Computed values

a cubic CoAl(110) contact on cubic antiperovskite Ca3PN(110) was studied in r²SCAN+rVV10 with HSE06 band edges (remark: this method failed a lab check: a barrier's change between two metals on one substrate), where its E_c − E_F at the interface equals 1.66 eV and its E_F − E_v at the interface equals -0.04 eV.

Within r²SCAN+rVV10, tetragonal Rb2K4Co2O5 [No. 136] is found to have a modulus of rigidity (G) of 10 GPa and a Young's modulus E of 27 GPa.

monoclinic RaSnS2 [No. 14] was studied in r²SCAN+rVV10, where its electric field gradient V_zz at Ra equals 19.2 ×10²¹ V/m², its asymmetry parameter η of the Ra EFG tensor equals 0.30, its electric field gradient V_zz at Sn equals -19.3 ×10²¹ V/m² and its asymmetry parameter η of the Sn EFG tensor equals 0.34.

monoclinic C6H7N3 [No. 14] was studied in r²SCAN+rVV10, where its electron DOS effective mass equals 3.8 mₑ, its N_c at 300 K equals 1.9e+20 cm^-3, its splitting between the lowest and second-lowest conduction bands equals 0.00 eV, its effective mass of a hole (m*_h) equals 4.0 mₑ, its hole density-of-states effective mass equals 6.9 mₑ and its effective density of states in the valence band at 300 K equals 4.5e+20 cm^-3.

Within r²SCAN+U, Cu2ScCrO4 [P-3m1] (at 600 K) is found to have a lattice thermal conductivity κ_L of 14 W/m·K, a phonon thermal conductivity of the isotopically pure crystal of 14 W/m·K, a phonon thermal conductivity κ_ph in grains of size 100 nm of 9.2 W/m·K, a lattice heat diffusivity of 4.3 mm²/s, an isochoric heat capacity per unit volume of 3.24 MJ/(m³ K) and an anharmonic phonon line width in % of frequency (heat-capacity-weighted average) of 2.8.

Within PBEsol on HSE06 bands with spin–orbit coupling, tetragonal AlPS4 [No. 82] is found to have an electron mobility averaged over all directions at 300 K of 37.73 cm2/V·s, a mobility of electrons within the basal plane at T = 300 K of 30.63 cm2/V·s, a μ_e along c at 300 K of 51.95 cm2/V·s, a mean electron mobility in the plane of strain at 300 K of 30.63 cm2/V·s, an electron mobility μ_⊥ (perpendicular to the strained plane, T = 300 K) of 51.95 cm2/V·s and a p-type carrier mobility at 300 K (orientational average) of 16.14 cm2/V·s.

Within r²SCAN with HSE06's shift, a-S0.75Ge0.16Sb0.09 (remark: a learned potential made the glass) is found to have a refractive index n at λ = 1550 nm of 2.205.

Within MACE-MPA-0 (machine-learned potential), rhombohedral Pb3Cd2Se5 [No. 166] is found to have a lowest optical phonon frequency at Γ (imaginary shown as negative) of 27.57 cm-1.

Within r²SCAN+rVV10, orthorhombic CsK2Sn2Br7 [No. 44] is found to have a ΔE_hull of 49 meV per atom, an E_coh per atom of 3.06 eV/atom, a calculated density of 3.76 g/cm³ and a formation energy with SOC of -1.391 eV/atom.

Within r2SCAN, monoclinic CuBSeS [No. 9] is found to have a calculated density of 4.99 g/cm³, an energy above the lowest-energy combination of other phases of 35 meV per atom and an E_coh per atom of 4.20 eV/atom.

Within HSE06, the (110) surface of Be2Si2As3P [C2] (ending in half a plane of As over Be, As and Si, from the bulk band edges) is found to have a surface ionization potential of 5.05 eV.

Within r2SCAN, tetragonal MoFeRh2 [No. 139] is found to have a μ_0M_s of 0.58 T and a spin polarisation P(E_F) of -31 %.